First-principles data

compound	symmetry	case	functional	volume [Å³ per atom]
Pb₃SnSeTe₂S	Pmm2	-0.8% (001) biaxial strain	DFT-PBEsol	29.4